First-principles data

At the EAM (force field) level, Ni4Ti3 in #148 shows a volume of the conventional unit cell (hexagonal axes) of 576.6 Å³ and a number of formula units Z of 6.

According to r²SCAN, CoMnSi3 in #116 has a unit cell volume (20 atoms) of 237.0 Å³ and a volume per atom of 11.85 Å³.

According to r²SCAN, MgSc4B4ON2 in #156 has a conventional cell volume (Z = 2) of 259.7 Å³ and a volume per atom of 10.82 Å³.

According to r²SCAN+SOC, InPt2Sc in #123 has a unit cell volume (Z = 1) of 70.44 Å³ and a volume per atom of 17.61 Å³.

According to MACE-MPA-0 (machine-learned potential), MnNb8 in #139 has a cell volume of 313.5 Å³ and a number of atoms in the cell of 18.

At the revTPSS level, BiMgK in #129 shows a volume of the unit cell (6 atoms) of 204.4 Å³.

According to r²SCAN+rVV10, Sc5Tl4 in P63/mcm has a cell volume V (18 atoms) of 414.4 Å³.

According to PET-OMAD-S (machine-learned potential), Pb2AuPt in #164 has a volume of the unit cell (4 atoms) of 93.75 Å³.

At the r²SCAN+rVV10 level, PbAs in C2/m shows a cell volume V of 719.8 Å³ and a number of atoms in the cell of 24.

According to PBEsol, NaAlTe2 in P-3m1 has a cell volume V (Z = 1) of 106.1 Å³.

At the AM05 level, ordered Na0.5K0.5NbO3 in #146 (remark: doubtful) shows a unit-cell volume (hexagonal axes, 30 atoms) of 380.1 Å³.

At the r²SCAN level, InAuSb in #129 shows a unit cell volume (Z = 2) of 150.7 Å³ and a volume per atom of 25.11 Å³.

At the r²SCAN level, La2GeO2S3 in #62 shows a unit cell volume of 632.6 Å³ and a number of atoms in the cell of 32.

According to r²SCAN, TiMoFe2As4 in Pm has a unit cell volume of 127.4 Å³ and a number of atoms in the cell of 8.

According to r²SCAN+rVV10, K6OBr4 in #167 has a volume of the conventional unit cell (hexagonal axes) of 2068 Å³ and a number of atoms in the cell of 66.

At the r²SCAN level, SnTi3N in #221 shows a unit cell volume (Z = 1) of 74.40 Å³.